SrPtSn₂Si [#107], lattice fixed to that of BaPtSn₂Si
functional: MS1
mean density of states in a window of roughly ±0.2 eV centred on EF: 0.288 states/eV per atom

WRhCoCu [F-43m], on the lattice of NbRhCoCu
functional: HSE
mean density of states in a window of roughly ±0.2 eV centred on EF: 0.482 states/eV per atom
spin polarisation near the Fermi level: 74.71 %
max. atomic spin moment ms: 1.695 Bohr magnetons

fluorite-type nickel disilicide, +3% strain along [110], no Poisson relaxation
functional: DFT-LDA
mean density of states in a window of roughly ±0.2 eV centred on EF: 0.307 states/eV per atom
mean magnitude of the group velocity on the Fermi surface: 6.699 10⁵ m/s

NbIrCuAl [P42/mmc]
functional: HSE
mean density of states in a window of roughly ±0.2 eV centred on EF: 0.284 states/eV per atom

NiVGe [#139], lattice fixed to that of TiVGe
functional: GGA-PBEsol
mean density of states in a window of roughly ±0.2 eV centred on EF: 0.999 states/eV per atom

AuGe₂ [#15]
functional: r²SCAN
mean density of states in a window of roughly ±0.2 eV centred on EF: 0.370 states/eV per atom

HfCo3 [Pm-3m], on the lattice of HfIr3
functional: GGA-PBEsol
mean density of states in a window of roughly ±0.2 eV centred on EF: 1.348 states/eV per atom
mean magnitude of the group velocity on the Fermi surface: 1.976 10⁵ m/s
spin polarisation near the Fermi level: -93.60 %
max. atomic spin moment ms: 1.100 Bohr magnetons

RuCo6 [R-3], (10-11) surface, 4.1 Å film
functional: HSE
mean density of states in a window of roughly ±0.2 eV centred on EF: 0.118 states/eV per atom
spin polarisation near the Fermi level: 58.95 %
max. atomic spin moment ms: 2.320 Bohr magnetons